First-principles data

When CsCl-type ScAu is calculated with r2SCAN, the total spin moment per formula unit is 0.00 μB.

When Y2Mn2O3S2 (I-4m2) is calculated with r2SCAN, the total spin moment per formula unit is 0.00 μB.